Simulation summary

We ran Hartree-Fock+SOC on Cd₂SSe₄Zn₃ (R3m) and found that its cell volume V (hexagonal axes) is 805.4 Å³ and its number of formula units Z is 3. When AuBaBi (F4̄3m) is calculated with PBE, the cell volume V is 411.8 Å³ and the number of formula units Z is 4. When Ge₄Ni₃Y₂Zn (P4̄m2) is calculated with HSE06, the cell volume V is 162.3 Å³ and the number of formula units Z is 1. We ran PBEsol on Si₈Ta₇Zr (Pmmm) and found that its cell volume V (Z = 1) is 250.7 Å³ and its volume per atom is 15.67 Å³. When diamond-cubic germanium is calculated with GFN1-xTB (tight binding), the cell volume V (8 atoms) is 195.1 Å³. We ran Tersoff (force field) on GeSi₄ (R3m) and found that its cell volume V (hexagonal axes) is 615.5 Å³, its number of formula units Z is 6 and its volume per atom is 20.52 Å³. When Ag2B (P63/mmc) is calculated with r2SCAN, the cell volume V is 85.49 Å³ and the number of atoms in the cell is 6. We ran PBE on As₃Sr₄ (I4̄3d) and found that its cell volume V (28 atoms) is 862.3 Å³. We ran PET-MAD-S 1.6 (machine-learned potential) on CsFrH₂O₂ (Cm) and found that its cell volume V is 231.9 Å³, its number of formula units Z is 2 and its volume per atom is 19.32 Å³. When Nb₂Ru (P4/mmm) is calculated with r2SCAN, the cell volume V is 99.00 Å³ and the number of atoms in the cell is 6. When Hf2IrPdSi2 (Pmc21) is calculated with PET-OMat-S (machine-learned potential), the cell volume V is 193.1 Å³ and the number of atoms in the cell is 12. When wurtzite-stannite Cu₂MnS₄Si is calculated with r2SCAN, the cell volume V is 294.2 Å³ and the number of formula units Z is 2. When Ge₃Pd₈Si (Pmm2) is calculated with r2SCAN, the cell volume V is 177.6 Å³ and the number of formula units Z is 1. When CoIn₃ (P4₂/mnm) is calculated with r2SCAN, the cell volume V is 327.8 Å³ and the number of atoms in the cell is 16. When Hf4AlC2N (P63/mmc) is calculated with r2SCAN, the cell volume V (16 atoms) is 227.7 Å³. We ran r2SCAN+rVV10 on Ba₂Mg₂P₄Sr (C2/m) and found that its cell volume V (18 atoms) is 470.4 Å³. We ran r2SCAN on Al₂Os (I4/mmm) and found that its cell volume V (Z = 2) is 82.70 Å³. When Be₂F₅Rb (R3) is calculated with r2SCAN, the cell volume V (hexagonal axes) is 678.2 Å³, the number of formula units Z is 6 and the volume per atom is 14.13 Å³. We ran HSE06+D3(BJ) on S₄Se₄Sn₃Zr (P3m1) and found that its cell volume V is 279.3 Å³ and its number of atoms in the cell is 12. When B1 indium nitride is calculated with PBEsol, the cell volume V is 100.5 Å³ and the number of atoms in the cell is 8. We ran PBEsol on C₂GaGeV₄ (P6̄m2) and found that its cell volume V is 92.43 Å³ and its number of formula units Z is 1. When NiPTa₂ (P2₁/m) is calculated with r2SCAN, the cell volume V is 113.9 Å³ and the number of atoms in the cell is 8. We ran CHGNet 0.3.0 (machine-learned potential) on berlinite aluminum phosphate (P3₂21) and found that its cell volume V is 250.7 Å³, its number of atoms in the cell is 18 and its volume per atom is 13.93 Å³. When Hf₃Te₂ (I4/mmm) is calculated with r2SCAN+rVV10, the cell volume V (10 atoms) is 247.6 Å³.